First-principles data

| compound | symmetry | method | result |
|---|---|---|---|
| ErMn6Si3P | P-6m2 | PBE | unit cell volume (Z = 1) 146.0 Å³; volume per atom 13.27 Å³ |
| monoclinic Nb4Ba3RaO14 | P21 | r2SCAN | unit cell volume 675.4 Å³; number of atoms in the cell 44 |
| tetragonal AlCuLuBaO5 | P4mm | LDA | unit cell volume 105.7 Å³; number of formula units Z 1; volume per atom 11.75 Å³ |
| PbO2 | I4/m | SevenNet-0+D3(BJ) (machine-learned potential) | unit cell volume 433.0 Å³; number of formula units Z 8; volume per atom 18.04 Å³ |
| NiIn4C2 | P-3 | r2SCAN | unit cell volume 1207 Å³; number of formula units Z 9; volume per atom 19.16 Å³ |
| Fe2PuI8 | C2/m | r2SCAN+U+rVV10 | unit cell volume (22 atoms) 875.4 Å³ |
| Cs2CeIBr5 | Cm | SOGGA | unit cell volume (Z = 2) 676.4 Å³ |
| SrCu2GeS2Se2 | C2 | HSE06 | unit cell volume 367.1 Å³; number of atoms in the cell 16 |
| hexagonal Co6WTa | P-6m2 | MACE-MPA-0 (machine-learned potential) | unit cell volume 95.35 Å³; number of atoms in the cell 8; volume per atom 11.92 Å³ |
| orthorhombic Al2NiTi | Pmc21 | PET-MAD-S 1.6 (machine-learned potential) | unit cell volume (Z = 2) 113.7 Å³ |
| zinc-blende GaSb | F-43m | LAK | unit cell volume (8 atoms) 245.0 Å³; volume per atom 30.62 Å³ |
| InB2Sb3 | Fmm2 | rev-vdW-DF2 | unit cell volume 522.1 Å³; number of formula units Z 4; volume per atom 21.75 Å³ |
| Ba3SiGe2O9 | R-3m | r2SCAN | unit cell volume (hexagonal axes) 574.4 Å³; number of formula units Z 3; volume per atom 12.77 Å³ |
| Cs2LiAlCl6 | Fm-3m | r2SCAN+D4 | unit cell volume 1014 Å³; number of atoms in the cell 40 |
| rhombohedral Nb3CrN4 | R-3m | PBE | unit cell volume (hexagonal axes, Z = 3) 247.4 Å³; volume per atom 10.31 Å³ |
| trigonal MoNbSSe3 | P3m1 | PBE+D3(BJ) | unit cell volume 118.3 Å³; number of formula units Z 1 |
| orthorhombic Mg2Ba2SiGe | Pmc21 | r2SCAN | unit cell volume 338.5 Å³; number of formula units Z 2; volume per atom 28.21 Å³ |
| rhombohedral Al4CuPtRh2 | R-3m | PET-OMat-S (machine-learned potential) | unit cell volume (hexagonal axes, Z = 3) 329.9 Å³ |
| cubic WV6Ge | Pm-3 | r2SCAN | unit cell volume 109.7 Å³; number of atoms in the cell 8 |
| orthorhombic La3B2N4 | Immm | PBEsol | unit cell volume 249.2 Å³; number of atoms in the cell 18 |
| Pb3SiO5 | P-1 | PBE | unit cell volume 347.8 Å³; number of atoms in the cell 18 |
| orthorhombic Al4PtNi3 | Pmmm | HSE06 | unit cell volume 99.94 Å³; number of atoms in the cell 8 |
| tetragonal Pt4CoCa2Ge3 | P-4m2 | r2SCAN | unit cell volume 182.2 Å³; number of formula units Z 1 |
| orthorhombic IrAgNiCo | Pmm2 | MS-B86bl | unit cell volume 54.02 Å³; number of formula units Z 1 |
| tetragonal Mo5Ta2Nb | I4/mmm | PET-OMAD-S (machine-learned potential) | unit cell volume 256.9 Å³; number of formula units Z 2 |
| Fe3Co2 | R-3m | r2SCAN | unit cell volume (hexagonal axes, Z = 6) 342.0 Å³; volume per atom 11.40 Å³ |
| cubic ScCuRb2Cl6 | Fm-3m | r2SCAN+rVV10 | unit cell volume 987.2 Å³; number of atoms in the cell 40 |
| Sn2Ge3SiC2 | Pm | PET-OMat-S (machine-learned potential) | unit cell volume 163.1 Å³; number of atoms in the cell 8 |
| monoclinic MoNb2HfC4 | C2/m | r2SCAN | unit cell volume 180.6 Å³; number of atoms in the cell 16 |
| cubic TaCs2I6 | Fm-3m | LDA | unit cell volume 1357 Å³; number of atoms in the cell 36 |
| tetragonal ordered Si0.5Sn0.5O2 | P-4m2 | PBEsol | unit cell volume (6 atoms) 63.45 Å³ |
| monoclinic SbS2 | C2/m | r2SCAN+rVV10 | unit cell volume (Z = 4) 289.4 Å³ |